Within HSE06, an Al$_\text{Si}$ center in monoclinic Ba$_{2}$O$_{8}$Si$_{3}$ (space group P2$_{1}$/c, monoclinic) (4e (0.47, 0.68, 0.31)) is found to have a transition level above valence band (0/-1) of 1.23 eV and a transition level below conduction band (0/-1) of 5.07 eV.
La6Ge3TeS2 (space group C2/m) was studied in r2SCAN+rVV10, where its calculated band gap equals 0.00 eV.
Within r2SCAN, rhombohedral MgAg$_{3}$In$_{3}$ intermetallic (space group R$\bar{3}$, rhombohedral) is found to have an elastic constant (C15) of 2.4 GPa.
YAgW2O8 (space group P2/c) was studied in r2SCAN, where its hydrostatic bulk modulus equals 93.6 GPa.
Within r2SCAN, rhombohedral F$_{6}$RbSe (space group R$\bar{3}$m, rhombohedral) is found to have an energy above hull of 37 meV/atom, a cohesive energy of 3.15 eV/atom and a density of 3.59 g/cm³.
tetragonal ordered Mg$_{0.25}$Hg$_{0.5}$Zn$_{0.25}$Te (space group P$\bar{4}$m2, tetragonal) (cell parameters taken from CdHg$_{2}$ZnTe$_{4}$) was studied in MGGAC, where its calculated band gap equals 1.57 eV.
IrRhSi2 (space group P21/m) (-1% biaxial strain in the (010) plane) was studied in r2SCAN (remark: doubtful: the average over energy may be far from the value at the Fermi level itself, and can even change the other way), where its density of states within about 0.2 eV of the Fermi level equals 0.351 states/eV per atom.
tetragonal CeIrIn$_{5}$ intermetallic (space group P4/mmm, tetragonal) was studied in r2SCAN, where its plasma frequency equals 3.41 eV, its rms Fermi velocity equals 4.67 ×10⁵ m/s, its resistivity times mean free path equals 21.9 ×10⁻¹⁶ Ω m², its lowest plasma frequency equals 2.34 eV, its highest plasma frequency equals 3.84 eV and its resistivity times mean free path along best axis equals 17.9 ×10⁻¹⁶ Ω m².
Within N12, monoclinic Cd$_{2}$LiMgSc$_{8}$Zn$_{4}$ (space group P2/m, monoclinic) (remark: doubtful: it includes the strain energy of another functional's geometry) is found to have a formation energy of -0.18 eV per atom.
Within r2SCAN, orthorhombic Mg$_{8}$IrSn$_{2}$ intermetallic (space group Immm, orthorhombic) is found to have a field gradient Vzz (Sn) of 3.35 ×10²¹ V/m² and a field gradient's asymmetry (Sn) of 0.96.
Within r2SCAN+rVV10, ilmenite-type O$_{3}$SnTi (temp. 300 K) is found to have a median free path (heat carriers) of 150 nm, a median speed (heat carriers) of 3.0 km/s and a median lifetime (heat carriers) of 46 ps.
Within r2SCAN + SOC, electrons in the conduction band of monoclinic Cl$_{2}$HgO$_{2}$Pb$_{2}$ (space group C2/m, monoclinic) is found to have a Seebeck coefficient at 300 K (doping 1e+18 per cm³) of -480 μV/K, a Seebeck coefficient at 300 K (doping 1e+19 per cm³) of -291 μV/K, a Seebeck coefficient at 300 K (doping 1e+20 per cm³) of -141 μV/K and a Seebeck coefficient at 300 K (doping 1e+21 per cm³) of -44 μV/K.
monoclinic N$_{2}$O$_{7}$Zr (space group P2$_{1}$, monoclinic) was studied in r2SCAN+rVV10, where its volume equals 13.7 Å³ per atom.
The (100) surface of Ba3AlO4F (space group Pnma) (ending in O (out of OF) over F (out of OF), 2 Ba, Al, 2 O, Ba, O, O, Ba, 2 O, Al, 2 Ba, OF, OF and 2 Ba, from the bulk band edges) was studied in HSE06, where its surface ionization energy equals 5.40 eV.
Within r2SCAN, NaLiGa2Si4O12 (space group C2) is found to have an electron density of states mass of 0.45 m_e, an effective density of conduction states at 300 K of 7.5e+18 per cm³, a distance to the next conduction band of 2.54 eV, a hole mass of 3.8 m_e, a hole density of states mass of 5.7 m_e and an effective density of valence states at 300 K of 3.4e+20 per cm³.
A (110) slab of spinel CdSc$_{2}$Se$_{4}$ (outermost layer half a plane of Sc, subsurface Se, from the bulk band edges) was studied in r2SCAN+rVV10, where its surface electron affinity equals 4.37 eV.
trigonal Nd$_{2}$S$_{2}$Te (space group P$\bar{3}$m1, trigonal) was studied in r2SCAN+rVV10, where its electrons per atom (filled shells, Nd 5d) equals 1.8, its electrons per atom (filled shells, Te 5s) equals 1.7, its band centre from the valence band top (filled shells, Te 5s) equals -10.09 eV, its electrons per atom (filled shells, Te 5p) equals 4.7, its band centre from the valence band top (filled shells, Te 5p) equals -1.57 eV and its electrons per atom (filled shells, S 3p) equals 4.7.
The 99Ru Mössbauer spectrum of La5RuTe4 (space group I4/m) was studied in r2SCAN+rVV10, where its isomer shift against Ru metal (Ru) equals 0.49 mm/s, its quadrupole coupling (Ru) equals -2.47 mm/s, its field gradient Vzz (Ru) equals -31.9 ×10²¹ V/m² and its field gradient's asymmetry (Ru) equals 0.00.
The (001) surface of Nb4RhPt3 (space group C2/m) (ending in half a plane of Pt over Nb, Pt, Nb and Rh) was studied in r2SCAN, where its surface energy equals 2.66 J/m².
rhombohedral La$_{3}$Pt$_{8}$Bi intermetallic (space group R3m, rhombohedral) was studied in r2SCAN, where its formation energy equals -0.96 eV per atom.
Within PBEsol+D3, cubic barium aluminum oxide Ba$_{3}$AlO (space group Pm$\bar{3}$m, cubic) is found to have a density of states within about 0.4 eV of the Fermi level of 0.810 states/eV per atom.
Within r2SCAN, SrYPt4 (space group F-43m) is found to have an absorption of a small sphere in water (400 to 700 nm) of 15 μm²/μm³ and an absorption of a small sphere in water (700 to 1350 nm) of 5.3 μm²/μm³.
Within r2SCAN, tetragonal iron cobalt silicide Fe$_{6}$CoSi (space group P4/mmm, tetragonal) (+1.5% (110) biaxial strain) is found to have a magnetic moment of 2.06 μB per atom.
Within r2SCAN shifted to the HSE06 gap, trigonal Cs$_{3}$O$_{8}$P$_{2}$Tm (space group P$\bar{3}$m1, trigonal) is found to have a refractive index at 589 nm (across c) of 1.70 and a refractive index at 589 nm (along c) of 1.68.
monoclinic sodium lithium cerium sulfide Na$_{2}$LiCe$_{3}$S$_{6}$ (space group C2/m, monoclinic) was studied in r2SCAN, where its electron density of states mass equals 3.5 m_e, its effective density of conduction states at 300 K equals 1.6e+20 per cm³, its distance to the next conduction band of its spin equals 0.00 eV, its distance to the conduction bottom of the other spin equals 0.20 eV, its hole mass equals 29 m_e and its hole density of states mass equals 22 m_e.
monoclinic lithium lead neptunium selenide Li$_{2}$Pb$_{3}$NpSe$_{6}$ (space group C2/m, monoclinic) was studied in r2SCAN+rVV10, where its largest spin moment within a sphere equals 3.09 μB.
Within r2SCAN, monoclinic terbium nickel boride Tb$_{3}$Ni$_{19}$B$_{10}$ (space group C2/m, monoclinic) is found to have a mean Bader basin volume (Tb) of 14.4 Å³, a mean Bader basin volume (Ni) of 10.7 Å³ and a mean Bader basin volume (B) of 7.8 Å³.
trigonal cesium cerium molybdenum oxide CsCeMo$_{2}$O$_{8}$ (space group P$\bar{3}$m1, trigonal) was studied in r2SCAN+U, where its site moments (Ce) equals 0.95 μB.
Within r2SCAN, orthorhombic EuCa$_{2}$Zn$_{2}$ intermetallic (space group Cmmm, orthorhombic) is found to have a lowest optical phonon at the zone centre (negative if imaginary) of 58.77 cm⁻¹.
Within r2SCAN, tetragonal barium indium nitride Ba$_{4}$In$_{2}$N (space group I4$_{1}$/amd, tetragonal) is found to have a site moments (In) of 0.10 μB.
Within r2SCAN with HSE06 band edges, a V$_\text{Zn}$ center in orthorhombic zinc beryllium oxide Zn$_{2}$BeO$_{3}$ (space group Imm2, orthorhombic) is found to have a zero phonon line (electron capture at charge -1) of 1.81 eV, a relaxation energy (electron capture at charge -1) of 1.03 eV, a mean phonon energy (electron capture at charge -1) of 75 meV, a lower bound on the Huang Rhys factor (electron capture at charge -1) of 13.8, a classical barrier to nonradiative capture (electron capture at charge -1) of 0.15 eV and an emission peak if radiative (electron capture at charge -1) of 0.78 eV.
trigonal manganese scandium oxide Mn$_{2}$ScO$_{6}$ (space group P$\bar{3}$1m, trigonal) was studied in r2SCAN+U, where its formation energy equals -2.26 eV per atom.